Calculated properties

Crystal, Space group, Functional, Result
Fr2Li2HfTe4, C222, r2SCAN+rVV10, hull distance 0.0 meV per atom; crystallographic density Dx 5.57 g cm⁻³; ΔEf with SOC -1.196 eV/atom
KAmAsS4, P21/m, r2SCAN+rVV10, hull distance 78 meV per atom; cohesive energy per atom 3.81 eV/atom; crystallographic density Dx 4.46 g cm⁻³; ΔEf with SOC -1.093 eV/atom
orthorhombic Li₂Nb(PO₄)₂, "Pnnm, orthorhombic", r²SCAN, hull distance 46 meV per atom; cohesive energy per atom 5.56 eV/atom; crystallographic density Dx 3.00 g cm⁻³
rhombohedral IrTe₂Br, "R3m, rhombohedral", r2SCAN+rVV10, hull distance 81 meV per atom; cohesive energy per atom 3.80 eV/atom; crystallographic density Dx 7.27 g cm⁻³; ΔEf with SOC -0.262 eV/atom
monoclinic Cs₃Ce₂BiTe₆, "C2/m, monoclinic", r2SCAN+rVV10, hull distance 6 meV per atom; cohesive energy per atom 3.74 eV/atom; crystallographic density Dx 5.50 g cm⁻³; ΔEf with SOC -1.333 eV/atom
tetragonal Cs₂HgPdF₆, "I4/mmm, tetragonal", r²SCAN, hull distance 12 meV per atom; cohesive energy per atom 3.28 eV/atom; crystallographic density Dx 5.90 g cm⁻³; ΔEf with SOC -2.159 eV/atom
monoclinic C₁₅H₂₀O₃, "Cc, monoclinic", r2SCAN+rVV10, hull distance 179 meV per atom; cohesive energy per atom 4.69 eV/atom; crystallographic density Dx 1.36 g cm⁻³
monoclinic Na₂Th(PO₄)₂, "C2/c, monoclinic", r²SCAN, hull distance 0.0 meV per atom; cohesive energy per atom 5.79 eV/atom; crystallographic density Dx 4.79 g cm⁻³; ΔEf with SOC -2.899 eV/atom
C12H26N6O8, P-1, r2SCAN+rVV10, hull distance 77 meV per atom; cohesive energy per atom 4.48 eV/atom; crystallographic density Dx 1.56 g cm⁻³
monoclinic NiH₄I₂O₁₀·6H₂O, "P2₁/c, monoclinic", r2SCAN+rVV10, hull distance 26 meV per atom; cohesive energy per atom 3.46 eV/atom; crystallographic density Dx 3.20 g cm⁻³; ΔEf with SOC -0.857 eV/atom
orthorhombic MgZnS₂, "Pmc2₁, orthorhombic", r²SCAN, hull distance 26 meV per atom; cohesive energy per atom 3.58 eV/atom; crystallographic density Dx 3.02 g cm⁻³
CsRbAl2As2O7, Imm2, r²SCAN, hull distance 9 meV per atom; cohesive energy per atom 4.94 eV/atom; crystallographic density Dx 3.73 g cm⁻³